First-principles data

| formula | symmetry | case | theory | remark | result |
|---|---|---|---|---|---|
| perovskite strontium germanate | - | - | RPBE | - | G_iso 107 GPa; effective isotropic Young modulus Y 257 GPa; isotropic Poisson ratio ν 0.198; stiffness matrix element C11 248 GPa; stiffness matrix element C12 88.5 GPa; stiffness matrix element C13 88.5 GPa |
| D022 niobium trialuminide (100) | I4/mmm | 3.8 Å thick layer | vdW-DF-cx | doubtful: it includes the strain energy of another functional's geometry | surface energy γ 2.38 J m-2 |
| α-lanthanum disulfide | - | calculated at 600 K | r2SCAN meta-GGA | - | κL 1.5 W m⁻¹ K⁻¹; isotopically pure lattice thermal conductivity 1.5 W m⁻¹ K⁻¹; κ_lat (grain size 100 nm) 1.3 W m⁻¹ K⁻¹; phonon thermal diffusivity 0.87 mm²/s; isochoric heat capacity per unit volume 1.74 MJ/(m³ K); heat-capacity-weighted anharmonic phonon linewidth as a percentage of frequency 3.9 |
| triclinic zinc molybdate | - | calculated at 300 K | r2SCAN meta-GGA | - | cubic-to-harmonic force ratio in percent at classical thermal displacements 14 |
| Sr₂CdO₂I₂ | C2/m | - | HSEsol | - | theoretical min. direct gap 4.30 eV; ρ 5.41 g/cm³; formation energy with respect to competing phases -45 meV atom⁻¹ |
| Sc₂VRh₅B₂ | P4/mbm | - | r2SCAN meta-GGA | - | Sc 3d contribution to N(EF) in states per eV per Sc atom 0.091; V 3d contribution to N(EF) in states per eV per V atom 0.35; Rh 4d contribution to N(EF) in states per eV per Rh atom 0.28; B 2p contribution to N(EF) in states per eV per B atom 0.079 |
| cubic Hf3N4 | I-43d | - | PET-MAD-S 1.6 (machine-learned potential) | - | lowest q = 0 optical phonon frequency ν_opt (minus sign if imaginary) 85.42 1/cm |
| HfCoGe | Pnma | +4.5% biaxial strain parallel to (010) | r2SCAN meta-GGA | - | average volume per atom 15.6 Å³ per atom |
| In₃Al₃P₅As | P1 | neutral vacancy on the phosphorus sublattice (site 4 of 5), 24-atom supercell | r2SCAN meta-GGA | - | avg. 1NN radial relaxation around the defect (+ outward, − inward) -0.099 Å; largest host-atom relaxation distance 0.548 Å |
| SrFI/CdPSe₃ van der Waals heterostructure | - | - | r2SCAN+rVV10 with HSE06 band edges | - | barrier height for electrons going from the bottom layer to the top layer 2.08 eV |
| Y3N2 | R-3m | - | r2SCAN+D4, for the best-conducting or the mean polarisation | above a zero of ε1 at 0.55 eV that is too damped to count | lowest plasmon resonance energy (max-conductivity or avg. polarization) 13.13 eV |
| CaZn₁₁Si | C2/m | - | r2SCAN meta-GGA | - | average volume per atom 15.4 Å³ per atom |
| half-Heusler MgCuBi (111) | - | - | DFT (PBEsol) | - | surface energy γ 0.88 J m-2 |
| PdCu₃Al₂ | Fddd | - | r2SCAN meta-GGA | - | mean Bader basin volume V_Bader of Pd 21.1 Å3; mean Bader basin volume V_Bader of Cu 13.8 Å3; mean Bader basin volume V_Bader of Al 7.4 Å3 |
| tetragonal CaTiO3 | I4/mcm | (001) surface, ending in CaO over TiO2, from the bulk band edges | HSE06 hybrid DFT | - | surface electron affinity (EA) 1.12 eV |
| TlInTe₂ (100)/CaCd₂P₂ (0001) interface | - | - | r2SCAN+rVV10 with HSE06 band edges | - | barrier height for holes going from the film to the substrate -0.875 eV; barrier height for electrons going from the substrate to the film -1.58 eV |
| Nb₅Sn | Cmmm | - | DFT (PBEsol) | - | average volume per atom 18.0 Å³ per atom |
| FeIrP | F4̄3m | - | r2SCAN meta-GGA | - | optical dielectric constant (real part, 633 nm) -3.7; imaginary permittivity ε″ at 633 nm 24 |
| Ca₂LaNbO₆ | R3 | substitutional fluorine on the oxygen site, site 9b, x/a = 0.07, y/b = 0.67, z/c = 0.28 | r2SCAN with HSE06 band edges | further charges may be stable | emission FWHM at 300 K for hole capture in charge state 0 0.68 eV |
| SrMg₂Sb₂ | P3̄m1 | - | r2SCAN + SOC | The undoped crystal's own electrons and holes change the coefficient by 10 μV/K or more up to 10¹⁸ per cm³ at 900 K, and the second set's often at heavier doping and lower temperature too. Those values hang on the gap, and on giving electrons and holes the same relaxation time. r2SCAN usually makes a gap too narrow. HSE06 gives these bands a gap of 1.27 eV | thermopower S (undoped, a direction, 600 K) -400 μV/K; thermopower S (undoped, a direction, 900 K) -318 μV/K; intrinsic c-axis thermopower at 600 K 585 μV/K; intrinsic c-axis thermopower at 900 K 398 μV/K |
| BaMo2O2(P2O7)2 | P21/c | - | r2SCAN+U | - | net spin moment 0.00 μ_B/atom |
| amorphous Sn64Zr30Zn6 oxide | - | - | r2SCAN+rVV10 | a learned potential made the glass; this method failed its lab check; its conductivities tend to be low | harmonic (Allen-Feldman) thermal conductivity at 100 K 0.435 W m⁻¹ K⁻¹; harmonic (Allen-Feldman) thermal conductivity at 150 K 0.599 W m⁻¹ K⁻¹; harmonic (Allen-Feldman) thermal conductivity at 200 K 0.717 W m⁻¹ K⁻¹; harmonic (Allen-Feldman) thermal conductivity at 250 K 0.800 W m⁻¹ K⁻¹; harmonic (Allen-Feldman) thermal conductivity at 400 K 0.933 W m⁻¹ K⁻¹; harmonic (Allen-Feldman) thermal conductivity at 500 K 0.973 W m⁻¹ K⁻¹ |
| a-In₀.₅₆Ga₀.₂₉Hf₀.₁₅O₁.₅₇ | - | - | r2SCAN with HSE06's shift | a learned potential made the glass | refractive index at 633 nm 2.055 |
| Na2TaNbTe4 | P-6m2 | - | r2SCAN+rVV10 | - | convex hull distance ΔE_hull 26 meV atom⁻¹; E_coh 4.12 eV/atom; ρ 6.91 g/cm³; formation enthalpy with spin-orbit coupling -0.687 eV/atom |
| ordered Rb₀.₇₅K₀.₂₅O₂ | I4̄2m | - | r2SCAN meta-GGA | - | nearest-neighbour O–O distance 1.34 Å; minimum potassium–oxygen bond distance d_min 2.74 Å; minimum rubidium–oxygen bond distance d_min 2.84 Å |
| K₆CdO₄ | P6₃mc | - | r2SCAN meta-GGA | - | max. phonon frequency 456 1/cm; highest LO phonon frequency at Γ 451 1/cm; first moment of the normalized phonon density of states 182 1/cm; ΘD from the first moment of the phonon DOS 349 K; maximum phonon gap 12 1/cm; zero-point energy 33.8 meV atom⁻¹ |
| C₁₇H₁₅N₃O₄S | P1̄ | self-localized electron | r2SCAN+rVV10 | - | polaron stabilization energy 0.18 eV; level position below the CBM 0.50 eV; lattice distortion energy 0.32 eV |
| Eu₂Os₂Si₂B | C2/m | - | r2SCAN meta-GGA | - | 3p orbital population per Si atom (occupied states) 2.7; occupied Si 3p band center relative to the Fermi level -3.14 eV; 2p orbital population per B atom (occupied states) 2.3; occupied B 2p band center relative to the Fermi level -2.91 eV |
| Rb₂YF₅ | Pnma | - | r2SCAN meta-GGA | - | theoretical min. direct gap 7.65 eV |
| ZrRh4Pt7 | P-1 | - | r2SCAN meta-GGA | - | DOS(EF) 1.23 per eV per atom |
| Pt₃TeS₂Se₃ | P3m1 | neutral vacancy on the platinum sublattice (next to 3 Se and 3 Te), 36-atom supercell | GFN1-xTB (tight binding) | - | mean density of states in a window of roughly ±0.4 eV centred on EF 0.301 states/eV per atom |
| Zr₃Os₄Al | R3̄m | - | r2SCAN meta-GGA | - | B0 225 GPa |